Simulation summary

Crystal  Symmetry  Case  Functional  Remark  Result  expt.
Hf2GaSi  P21/m  -  r2SCAN  -  density 10.68 g/cm³; energy above competing phases -19 meV/atom; cohesive energy 5.81 eV/atom; states at Fermi level 0.38 per eV per atom  -
BaCuGaP2  P3m1  -  r2SCAN  -  density 5.10 g/cm³; energy above competing phases 96 meV/atom; cohesive energy 3.76 eV/atom; states at Fermi level 0.18 per eV per atom  -
TaV3B6  Amm2  -  r2SCAN  -  density 7.55 g/cm³; energy above competing phases 32 meV/atom; states at Fermi level 0.39 per eV per atom  -
AsTe glass (atomic ratio As:Te = 56:44)  -  -  a learned potential  -  density 5.265 g/cm³; number density 32.318 atoms/nm³; mean coordination 2.667  -
In34.4Si4.7O60.9 glass  -  -  r2SCAN+rVV10  a learned potential made the glass  density 6.35 g/cm³  -
Mg2Sn2As3P  C2  -  r2SCAN  -  density 4.18 g/cm³; energy above competing phases 2 meV/atom; cohesive energy 3.14 eV/atom  -
Hf23.8Si7.6Nb1.7O66.9 glass  -  -  r2SCAN+rVV10  a learned potential made the glass  density 7.416 g/cm³; Young's modulus 127 GPa; mean coordination of the cations 5.74; mean bond length 2.022 Å; formation energy -3.48 eV/atom  -
SnBiSb  P4/nmm  -  r2SCAN+rVV10  -  density 8.21 g/cm³; cohesive energy 2.89 eV/atom; states at Fermi level 0.425 per eV per atom  -
Ti4MnC5  I4/m  -  r2SCAN  -  density 5.15 g/cm³; energy above competing phases 76 meV/atom; cohesive energy 6.72 eV/atom; states at Fermi level 0.11 per eV per atom  -
Mg2GeSiP4  I-4  -  r2SCAN  -  density 2.65 g/cm³; energy above competing phases 2 meV/atom; cohesive energy 3.66 eV/atom  -
HfGeAs2  Cmcm  -  r2SCAN+rVV10  -  density 8.32 g/cm³; energy above competing phases 51 meV/atom; cohesive energy 4.82 eV/atom; states at Fermi level 0.22 per eV per atom  -
Nb2B  I4/mcm  -  r2SCAN  -  density 7.92 g/cm³; energy above competing phases 91 meV/atom; cohesive energy 6.83 eV/atom; states at Fermi level 0.55 per eV per atom  -
GeSbTeSe glass (atomic ratio Ge:Sb:Te:Se = 20:38:23:19)  -  -  r2SCAN+rVV10  a learned potential made the glass  density 5.608 g/cm³; Young's modulus 27.450 GPa; mean coordination 2.897; mean bond length 2.733 Å; formation energy 0.000 eV/atom  -
Li2Sb(AsF6)F6  R-3  -  r2SCAN+rVV10  -  density 3.95 g/cm³; energy above competing phases 1 meV/atom; cohesive energy 3.94 eV/atom  -
SrNiSeO6  P312  -  r2SCAN  -  density 4.811 g/cm³; mean distance to the nearest neighbour 1.885 Å; lattice constant a 4.848 Å; lattice constant c 5.447 Å; mean distance from the Se site to its 6 nearest neighbours 1.800 Å  -
Ti3Se5  C2/c  -  r2SCAN  -  density 5.340 g/cm³; mean distance to the nearest neighbour 2.516 Å; lattice constant a 12.26 Å; lattice constant b 6.239 Å; lattice constant c 9.451 Å; β of the conventional cell 112.1 °  -
SiSbSeS glass (atomic ratio Si:Sb:Se:S = 6:23:63.9:7.1)  -  -  a learned potential  the network and its density may be an artifact of the potential  density 4.562 g/cm³; number density 33.329 atoms/nm³  -
amorphous Si69Al16Ti15 oxide  -  -  r2SCAN+rVV10  a learned potential made the glass  density 2.422 g/cm³; Young's modulus 68.056 GPa; mean coordination of the cations 4.124; mean bond length 1.681 Å; formation energy -3.014 eV/atom  -
V2Mo2O11  R-3m  -  r2SCAN+U  -  density 3.70 g/cm³; energy above competing phases 106 meV/atom  -
amorphous Si74Mg20P6 oxide  -  -  r2SCAN+rVV10  a learned potential made the glass; the cells have voids  density 2.37 g/cm³  -
Sn5S6  C2/m  -  r2SCAN  -  density 4.43 g/cm³; energy above competing phases 64 meV/atom; cohesive energy 3.52 eV/atom  -
Si29.1Al5.1O65.8 glass  -  -  r2SCAN+rVV10  a learned potential made the glass  density 2.341 g/cm³; Young's modulus 73.490 GPa; mean coordination of the cations 4.020; mean bond length 1.636 Å; formation energy -2.975 eV/atom  -
PbSe  I4/mmm  -  r2SCAN+rVV10  elastically unstable  density 7.69 g/cm³  PbSe (cubic, Fm-3m): density 8.15 g/cm³
TiBi2  Fddd  -  r2SCAN  -  density 10.61 g/cm³; energy above competing phases 3 meV/atom; cohesive energy 3.24 eV/atom; states at Fermi level 0.40 per eV per atom  -
SiTe2  I-42d  -  r2SCAN+rVV10  -  density 4.73 g/cm³; energy above competing phases 3 meV/atom; cohesive energy 3.35 eV/atom  SiTe2 (phase not stated): density 4.39 g/cm³
AuIn2  I4/mcm  -  r2SCAN  -  density 10.62 g/cm³; mean distance to the nearest neighbour 2.930 Å; lattice constant a 6.792 Å; lattice constant c 5.782 Å; mean distance from the Au site to its 10 nearest neighbours 2.938 Å  AuIn2 (Fm-3m): density 10.3 g/cm³
HfCu6Zn2Ga4  Immm  -  r2SCAN  -  density 9.10 g/cm³; energy above competing phases 0 meV/atom; cohesive energy 3.60 eV/atom; states at Fermi level 0.27 per eV per atom  -
In2SnO5  P-1  -  r2SCAN+rVV10  -  density 7.23 g/cm³; energy above competing phases 47 meV/atom; cohesive energy 4.75 eV/atom  -
CaTiF6  Fm-3m  uniaxial strain ∥ [110]: +1%  r2SCAN  -  density 2.392 g/cm³; mean distance to the nearest neighbour 1.918 Å; shortest distance from F to its first shell of neighbours 1.870 Å; longest distance from F to its first shell of neighbours 1.871 Å; mean transverse strain -0.412 %  -
Ge2S3 glass  -  -  r2SCAN+rVV10  a learned potential made the glass  density 3.14 g/cm³  -
CuRhI6  C2/m  -  r2SCAN+D3(BJ)  -  density 5.957 g/cm³; mean distance to the nearest neighbour 2.617 Å; lattice constant a 7.110 Å; lattice constant b 11.29 Å; lattice constant c 7.136 Å; β of the conventional cell 115.4 °  -
amorphous 61Bi2O3–39Ta2O5 (mol%)  -  -  r2SCAN+rVV10  a learned potential made the glass  density 8.278 g/cm³; Young's modulus 61.203 GPa; mean coordination of the cations 5.621; mean bond length 2.177 Å; formation energy -2.151 eV/atom  -